Crystal  Space group  Case  Method  Result
CoGaAlS₄  P4₁22, No. 91  -  r2SCAN shifted to the HSE06 gap  refractive index at 589 nm (across c) 2.78; refractive index at 589 nm (along c) 2.99
CH₃NH₃AsO₂·H₂O  P2₁, No. 4  -  r2SCAN+rVV10 and r2SCAN  strongest Raman line 447 cm-1; strongest Raman line percent of area 13; strongest Raman line efficiency 73 ×10⁻⁹ per cm per sr; total Raman efficiency 570 ×10⁻⁹ per cm per sr; mean electronic permittivity 2.58
Mg₃Hf₂ZrN₆  C2/m, No. 12  300 K  r2SCAN  frequency below which heat is carried in 100 nm grains (50%) 113 cm-1; frequency below which heat is carried in 100 nm grains (90%) 383 cm-1
CeMgInBr₆  P3̄1c, No. 163  -  r2SCAN+U  energy above hull 42 meV/atom; density 3.89 g/cm³